Simulation summary

PBEsol+DMFT gives HfFeBC (P4/nmm, tetragonal) (remark: not the ground state) an electronic heat capacity coefficient of 12.296 mJ/(mol K²).
r2SCAN gives Ta3VW6 (P21/m) an E_above_hull of 40 meV atom⁻¹, a cohesive energy (E_coh) of 7.72 eV per atom, a density of states at the Fermi level of 0.50 per eV per atom, a band value of the electronic specific heat coefficient of 11.7 mJ/(mol K²), a density of 17.45 g/cm^3 and an energy of formation including the spin-orbit interaction of -0.078 eV per atom.